DFT results

1. hexagonal close-packed titanium, 3 GPa: GGA-PBEsol (remark: doubtful) Fermi velocity averaged over the Fermi surface 2.631 10⁵ m/s
2. VFe2In (Fm-3m): GGA-PBEsol Fermi velocity averaged over the Fermi surface 1.467 10⁵ m/s, arithmetic mean of the Voigt and Reuss shear moduli 89.04 GPa, E$_{VRH}$ 234.8 GPa, C11 336.4 GPa, C12 155.5 GPa, C44 88.12 GPa
3. BaSi (barium monosilicide) (Cmcm): GGA-PBEsol (remark: doubtful) Fermi velocity averaged over the Fermi surface 2.828 10⁵ m/s
4. NiGa2 (P-3m1): GGA-PBEsol (remark: doubtful) Fermi velocity averaged over the Fermi surface 6.325 10⁵ m/s
5. Ag2Sn (R-3m): GGA-PBEsol (remark: doubtful) Fermi velocity averaged over the Fermi surface 11.18 10⁵ m/s
6. hcp rhenium, +2.4% equibiaxial strain in (0001): AM05 (remark: doubtful) Fermi velocity averaged over the Fermi surface 4.511 10⁵ m/s
7. CuNi (R$\bar{3}$m), in the unit cell of PtCu: DFT-LDA Fermi velocity averaged over the Fermi surface 2.908 10⁵ m/s, max. atomic spin moment m$_{s}$ 0.309 μ_B
8. CuIn (Pm$\bar{3}$m): PBE+D3 (remark: doubtful) Fermi velocity averaged over the Fermi surface 11.31 10⁵ m/s
9. α-Zr (P63/mmc), -1.2% uniaxial strain along [11-20]: PW91 (remark: doubtful) Fermi velocity averaged over the Fermi surface 2.909 10⁵ m/s
10. Ag (Fm-3m), at 6 GPa: r2SCAN meta-GGA Fermi velocity averaged over the Fermi surface 14.91 10⁵ m/s
11. L12 GeNi$_{3}$, 12 GPa: GGA-PBEsol Fermi velocity averaged over the Fermi surface 1.702 10⁵ m/s, polarization-averaged intraband plasma energy 1.867 eV, direction-averaged resistivity scaling figure of merit (ρ$_{0λ}$) 24.29 10⁻¹⁶ Ω m²
12. ZrAl2 (P6/mmm): GGA-PBE Fermi velocity averaged over the Fermi surface 6.180 10⁵ m/s